Computed values

* Heusler MgYZn2: TM volume of the unit cell (16 atoms) 305.5 Å³, volume per atom 19.09 Å³
* orthorhombic tricarbon disulfide (C3S2) (space group Cmce, orthorhombic): LDA (remark: doubtful: it relaxed to a cell whose proportions differ from the given one's by over 8%) cell volume (20 atoms) 361.0 Å³
* In2PN (space group P3m1): r²SCAN+SOC cell volume V (Z = 3) 243.2 Å³
* tetragonal intermetallic Y3Ir2Zn (space group P4/mmm, tetragonal): r2SCAN conventional cell volume 124.8 Å³, number of formula units Z 1, volume per atom 20.80 Å³
* CsTl2NpBr8 (space group P2/m): r²SCAN+U unit cell volume (12 atoms) 496.4 Å³
* Ti3Pt4Bi4 (space group I-42m): PET-OMAD-S (machine-learned potential) volume of the unit cell (22 atoms) 495.0 Å³, volume per atom 22.50 Å³
* monoclinic La6As5Se (space group C2/m, monoclinic): r²SCAN+rVV10 unit-cell volume 700.6 Å³, number of atoms in the cell 24, volume per atom 29.19 Å³
* hexagonal In2SeS (space group P6_3mc, hexagonal): PBE+D3(BJ) volume of the conventional unit cell 223.4 Å³, number of formula units Z 2, volume per atom 27.92 Å³
* orthorhombic intermetallic Rh5Be7 (space group Immm, orthorhombic): r2SCAN cell volume V (Z = 2) 245.3 Å³, volume per atom 10.22 Å³
* orthorhombic Hf2NbIrO8 (hafnium niobium iridium oxide) (space group Cmm2, orthorhombic): PET-OMAD-S (machine-learned potential) volume of the unit cell 283.5 Å³, number of atoms in the cell 24
* monoclinic ordered Sr0.25Ca0.75Ag2 (space group C2, monoclinic): PET-OMAD-S (machine-learned potential) cell volume V 548.0 Å³, number of atoms in the cell 24, volume per atom 22.83 Å³
* orthorhombic SnGe2 (tin germanide) (space group Pnnm, orthorhombic): PBE cell volume V 145.6 Å³, number of atoms in the cell 6
* rhombohedral GaAl3As3Bi (space group R3m, rhombohedral): PET-OMAD-S (machine-learned potential) volume of the unit cell (hexagonal axes, 24 atoms) 597.7 Å³
* CoCu (space group Cm): MEAM (force field) volume of the unit cell 139.1 Å³, number of formula units Z 6
* In2Ga2P3As (space group Pmm2): PBE volume of the unit cell 194.1 Å³, number of atoms in the cell 8, volume per atom 24.26 Å³
* CaNi3ZnAl (space group P2/m): BEEF-vdW volume of the conventional unit cell (6 atoms) 92.82 Å³
* rhombohedral Zn5N3 (zinc nitride) (space group R-3m, rhombohedral): r²SCAN+rVV10 unit cell volume (hexagonal axes) 623.0 Å³, number of formula units Z 6
* rhombohedral B7NP3As3 (space group R3m, rhombohedral): SevenNet-0 (machine-learned potential) unit cell volume (hexagonal axes, Z = 3) 496.4 Å³
* rhombohedral intermetallic LiPt2Ag2 (space group R-3m, rhombohedral): rev-vdW-DF2 cell volume (hexagonal axes) 230.4 Å³, number of atoms in the cell 15
* SnGeO4 (space group Cmmm): TPSS unit cell volume 131.0 Å³, number of formula units Z 2, volume per atom 10.92 Å³
* tetragonal YScV2O8 (yttrium scandium vanadium oxide) (space group I-4m2, tetragonal): r2SCAN unit cell volume 300.5 Å³, number of atoms in the cell 24
* tetragonal intermetallic Mn3FeCo12 (space group P4/mmm, tetragonal): PET-OMat-S (machine-learned potential) unit cell volume (Z = 1) 163.6 Å³
* Cs2BaH4 (space group P42/ncm): r²SCAN+rVV10 conventional cell volume (28 atoms) 817.9 Å³
* trigonal TaWN2 (tantalum tungsten nitride) (space group P3m1, trigonal): PBEsol cell volume V 48.91 Å³, number of formula units Z 1, volume per atom 12.23 Å³